- ordered Hf0.5Ti0.5O2 (P-1), Al_Hf center: HSE06 (+3/+2) level relative to the valence band maximum 0.26 eV, (+3/+2) level's depth below the conduction band minimum 4.70 eV, (+2/+1) level relative to the valence band maximum 0.94 eV, (+2/+1) level's depth below the conduction band minimum 4.02 eV, (+1/-1) level relative to the valence band maximum 1.44 eV, (+1/-1) level's depth below the conduction band minimum 3.51 eV
- Zn2GeSiN4 (P2_1), P_Si center: HSE06 (+1/0) level relative to the valence band maximum 4.12 eV, (+1/0) level's depth below the conduction band minimum 0.04 eV